DFT results

Cu2ZnVS4 in I-42m by PBEsol+DMFT → highest long-lived on-site d-electron moment in the paramagnetic (PM) phase 1.182 μ_B, instantaneous d-shell moment (maximum over sites) 2.033 μ_B, ratio of the quasiparticle effective mass to the band mass 2.246
VRuPt2 in P4/mmm, same cell size and shape as VFePt2 by PBEsol+DMFT → highest long-lived on-site d-electron moment in the paramagnetic (PM) phase 0.471 μ_B, instantaneous d-shell moment (maximum over sites) 1.909 μ_B, ratio of the quasiparticle effective mass to the band mass 1.311
MnFePtCo in Imm2, -1.2% uniaxial strain along [100] by PBEsol+DMFT → highest long-lived on-site d-electron moment in the paramagnetic (PM) phase 2.646 μ_B, instantaneous d-shell moment (maximum over sites) 3.108 μ_B
Zr2MoC2N in P-3m1 by PBEsol+DMFT → highest long-lived on-site d-electron moment in the paramagnetic (PM) phase 0.106 μ_B, instantaneous d-shell moment (maximum over sites) 1.748 μ_B, ratio of the quasiparticle effective mass to the band mass 1.062
CsMnF6 in R-3m by PBEsol+DMFT → highest long-lived on-site d-electron moment in the paramagnetic (PM) phase 2.847 μ_B, instantaneous d-shell moment (maximum over sites) 3.069 μ_B
C2CuN2Se2 in P21/c, on the lattice of C2HgN2Se2 by PBEsol+DMFT → highest long-lived on-site d-electron moment in the paramagnetic (PM) phase 0.044 μ_B, instantaneous d-shell moment (maximum over sites) 0.367 μ_B, ratio of the quasiparticle effective mass to the band mass 1.008
GdCu2O4 in I41/a by PBEsol+DMFT → highest long-lived on-site d-electron moment in the paramagnetic (PM) phase 0.318 μ_B, instantaneous d-shell moment (maximum over sites) 0.863 μ_B
RuIrNi4Al2C in P4/mmm, ε = +3.6% along [110], all other strain components zero by PBEsol+DMFT → highest long-lived on-site d-electron moment in the paramagnetic (PM) phase 0.146 μ_B, instantaneous d-shell moment (maximum over sites) 1.499 μ_B, ratio of the quasiparticle effective mass to the band mass 1.337
VPtAl2 in P4/mmm by PBEsol+DMFT → highest long-lived on-site d-electron moment in the paramagnetic (PM) phase 1.144 μ_B, instantaneous d-shell moment (maximum over sites) 2.189 μ_B, ratio of the quasiparticle effective mass to the band mass 2.128
FePt4Co4 in I4/mmm by PBEsol+DMFT → highest long-lived on-site d-electron moment in the paramagnetic (PM) phase 2.421 μ_B, instantaneous d-shell moment (maximum over sites) 2.721 μ_B
H2V2O5 in C2/m by PBEsol+DMFT → highest long-lived on-site d-electron moment in the paramagnetic (PM) phase 0.716 μ_B, instantaneous d-shell moment (maximum over sites) 1.587 μ_B, ratio of the quasiparticle effective mass to the band mass 2.142
WV2O6 in P42/mnm, +0.75% uniaxial strain along [100] by PBEsol+DMFT → highest long-lived on-site d-electron moment in the paramagnetic (PM) phase 1.905 μ_B, instantaneous d-shell moment (maximum over sites) 2.150 μ_B
TaRh2Al in P4/mmm by PBEsol+DMFT → highest long-lived on-site d-electron moment in the paramagnetic (PM) phase 0.019 μ_B, instantaneous d-shell moment (maximum over sites) 1.186 μ_B, ratio of the quasiparticle effective mass to the band mass 1.040
TiFeNiAl in F-43m, under biaxial strain of +1.5% in the (001) plane by PBEsol+DMFT → highest long-lived on-site d-electron moment in the paramagnetic (PM) phase 0.514 μ_B, instantaneous d-shell moment (maximum over sites) 1.736 μ_B, ratio of the quasiparticle effective mass to the band mass 1.624
Co3Fe2Pt in P3m1 by PBEsol+DMFT → highest long-lived on-site d-electron moment in the paramagnetic (PM) phase 2.350 μ_B, instantaneous d-shell moment (maximum over sites) 2.668 μ_B
AuNi5Sn2 in I4/mmm by PBEsol+DMFT → highest long-lived on-site d-electron moment in the paramagnetic (PM) phase 0.082 μ_B, instantaneous d-shell moment (maximum over sites) 0.998 μ_B, ratio of the quasiparticle effective mass to the band mass 1.478
Ti2Co3Al in Cmmm by PBEsol+DMFT → highest long-lived on-site d-electron moment in the paramagnetic (PM) phase 0.401 μ_B, instantaneous d-shell moment (maximum over sites) 1.602 μ_B, ratio of the quasiparticle effective mass to the band mass 1.635
Fe5RhPt2 in I4/mmm, under biaxial strain of -1% in the (001) plane by PBEsol+DMFT → highest long-lived on-site d-electron moment in the paramagnetic (PM) phase 2.108 μ_B, instantaneous d-shell moment (maximum over sites) 2.541 μ_B
V4CrMn in P4/mmm, +1.2% biaxial strain in the (100) plane by PBEsol+DMFT → highest long-lived on-site d-electron moment in the paramagnetic (PM) phase 0.222 μ_B, instantaneous d-shell moment (maximum over sites) 1.942 μ_B, ratio of the quasiparticle effective mass to the band mass 1.262
Pd2NiSb6 in P-31m by PBEsol+DMFT → highest long-lived on-site d-electron moment in the paramagnetic (PM) phase 0.047 μ_B, instantaneous d-shell moment (maximum over sites) 0.967 μ_B, ratio of the quasiparticle effective mass to the band mass 1.049
Mn2FePb in P4/mmm by PBEsol+DMFT → highest long-lived on-site d-electron moment in the paramagnetic (PM) phase 3.039 μ_B, instantaneous d-shell moment (maximum over sites) 3.316 μ_B
Pt5NiAs in Pmmm by PBEsol+DMFT → highest long-lived on-site d-electron moment in the paramagnetic (PM) phase 0.601 μ_B, instantaneous d-shell moment (maximum over sites) 1.071 μ_B
ZrNbFe2P2 in Pmn21 by PBEsol+DMFT → highest long-lived on-site d-electron moment in the paramagnetic (PM) phase 0.223 μ_B, instantaneous d-shell moment (maximum over sites) 1.712 μ_B, ratio of the quasiparticle effective mass to the band mass 1.296
LiTiPtAl in F-43m by PBEsol+DMFT → highest long-lived on-site d-electron moment in the paramagnetic (PM) phase 0.000 μ_B, instantaneous d-shell moment (maximum over sites) 1.625 μ_B
WMo3 in C2/m by PBEsol+DMFT → highest long-lived on-site d-electron moment in the paramagnetic (PM) phase 0.071 μ_B, instantaneous d-shell moment (maximum over sites) 1.738 μ_B, ratio of the quasiparticle effective mass to the band mass 1.079
CoPt2Cu4 in Immm by PBEsol+DMFT → highest long-lived on-site d-electron moment in the paramagnetic (PM) phase 1.661 μ_B, instantaneous d-shell moment (maximum over sites) 1.870 μ_B
FeNiSe in P-3m1 by PBEsol+DMFT → highest long-lived on-site d-electron moment in the paramagnetic (PM) phase 2.376 μ_B, instantaneous d-shell moment (maximum over sites) 2.640 μ_B
Fe11Si5 in Pm-3m, Cu substituting for Si (site 2 of 3), 1 in 10 by PBEsol+DMFT → highest long-lived on-site d-electron moment in the paramagnetic (PM) phase 2.378 μ_B, instantaneous d-shell moment (maximum over sites) 2.635 μ_B
CrReNi8 in P4/m by PBEsol+DMFT → highest long-lived on-site d-electron moment in the paramagnetic (PM) phase 0.851 μ_B, instantaneous d-shell moment (maximum over sites) 2.304 μ_B, ratio of the quasiparticle effective mass to the band mass 1.587
Ti5W4Al in P4/mmm by PBEsol+DMFT → highest long-lived on-site d-electron moment in the paramagnetic (PM) phase 0.158 μ_B, instantaneous d-shell moment (maximum over sites) 1.618 μ_B, ratio of the quasiparticle effective mass to the band mass 1.075
MoW3O6 in R3 by PBEsol+DMFT → highest long-lived on-site d-electron moment in the paramagnetic (PM) phase 0.058 μ_B, instantaneous d-shell moment (maximum over sites) 1.590 μ_B, ratio of the quasiparticle effective mass to the band mass 1.028
PtNiAl2 in P4/mmm by PBEsol+DMFT → highest long-lived on-site d-electron moment in the paramagnetic (PM) phase 0.043 μ_B, instantaneous d-shell moment (maximum over sites) 0.930 μ_B, ratio of the quasiparticle effective mass to the band mass 1.079